DFT results

| formula | space group | method | result |
|---|---|---|---|
| Sr<sub>4</sub>As<sub>2</sub>ClBr | P-1 | HSE06 | volume of the unit cell 509.6 Å³; number of formula units Z 2 |
| Pb5STe4 | R-3m | PBEsol | volume of the unit cell (hexagonal axes) 950.9 Å³; number of formula units Z 3; volume per atom 31.70 Å³ |
| Ge4SSe3 | Cmmm | PBEsol | unit cell volume 333.1 Å³; number of atoms in the cell 16 |
| CsZnI<sub>3</sub> | C2/m | PBEsol | unit-cell volume (Z = 4) 848.6 Å³ |
| CuMo2SbO8 | C2/c | r2SCAN | conventional cell volume (48 atoms) 585.1 Å³; volume per atom 12.19 Å³ |
| Au<sub>2</sub>InGaSe<sub>4</sub> | I-4 | r2SCAN+rVV10 | conventional cell volume 410.4 Å³; number of atoms in the cell 16 |
| SnW<sub>2</sub>MoS<sub>8</sub> | P3m1 | r2SCAN+D3(BJ) | unit cell volume 227.6 Å³; number of atoms in the cell 12 |
| CsTa24Si6Te24 | P4/m | r2SCAN+rVV10 | unit cell volume 1574 Å³; number of formula units Z 1 |
| CdHgZn<sub>2</sub>Se<sub>4</sub> | P-42m | AM05 | unit cell volume 203.9 Å³; number of atoms in the cell 8 |
| LaPt<sub>2</sub>ZnAg | F222 | r2SCAN+D3(BJ) | volume of the conventional unit cell 395.2 Å³; number of formula units Z 4; volume per atom 19.76 Å³ |
| MgAgAuSn | F-43m | revPBE+D3(BJ) | volume of the conventional unit cell 297.1 Å³; number of formula units Z 4; volume per atom 18.57 Å³ |
| PbSi<sub>4</sub>C<sub>5</sub> | I-4 | PBEsol | conventional cell volume 231.4 Å³; number of formula units Z 2 |